First-principles data

1. CsRu2P2 (Amm2): r2SCAN+rVV10 net magnetic moment 0.00 μB per formula unit
2. YAuF6 (C2/c): r2SCAN meta-GGA net magnetic moment 0.00 μB per formula unit
3. YScC (F-43m): r2SCAN meta-GGA net magnetic moment 0.5 μB per formula unit
4. Sc3Hf4N8 (C2/m): r2SCAN meta-GGA net magnetic moment 0.00 μB per formula unit
5. CaYNi4Si4 (P4/mmm): r2SCAN meta-GGA net magnetic moment 0.00 μB per formula unit
6. PtNi4 (Immm): r2SCAN meta-GGA (remark: another spin order may be lower) net magnetic moment 3.36 μB per formula unit
7. Si8Te7Se (R3m): r2SCAN+rVV10 net magnetic moment 0.00 μB per formula unit
8. V3CuP4O16 (Pm): PBE+U net magnetic moment 6.0 μB per formula unit
9. TaNb2Mo3Co7 (R3m): GGA-PBE net magnetic moment 0.42 μB per formula unit
10. Bi2AlS4Br (Pm): r2SCAN+D4 net magnetic moment 0.00 μB per formula unit
11. NdRhSe (P63/mmc): r2SCAN meta-GGA (remark: 4f moments left out) net magnetic moment 0.00 μB per formula unit
12. TmN (Fm-3m): PW91 (remark: other calculations of this phase find no net moment) net magnetic moment 1.89 μB per formula unit
13. MgNpRuO6 (Cmm2): r2SCAN meta-GGA (remark: the magnetic order is undecided) net magnetic moment 0.00 μB per formula unit
14. MgMnSnO4 (Imma): r2SCAN+U net magnetic moment 0.00 μB per formula unit
15. VO (Pm-3m): r2SCAN meta-GGA net magnetic moment 0.09 μB per formula unit
16. CoAu2AgIn2 (R3m): r2SCAN meta-GGA (remark: another spin order may be lower) net magnetic moment 2.18 μB per formula unit
17. NbGeAs (P4/nmm): r2SCAN meta-GGA net magnetic moment 0.00 μB per formula unit
18. TmZnSn2 (P4/nmm): r2SCAN meta-GGA (remark: other calculations of this phase find no net moment) net magnetic moment 1.51 μB per formula unit
19. Pd8P (I4/mmm): r2SCAN meta-GGA net magnetic moment 0.00 μB per formula unit
20. A15 Nb3Al (Pm-3n): HSE06 hybrid DFT net magnetic moment 1.01 μB per formula unit
21. BaNb3O6 (Immm): r2SCAN meta-GGA (remark: the magnetic order is undecided) net magnetic moment 0.37 μB per formula unit
22. Li5Ge2 (R-3m): GGA-PBE net magnetic moment 0.00 μB per formula unit
23. FeCo3Ni4 (Immm): PBEsol+SOC (remark: another spin order may be lower) net magnetic moment 10.03 μB per formula unit
24. Zr2Ir5AlB2 (P4/mbm): r2SCAN meta-GGA net magnetic moment 0.00 μB per formula unit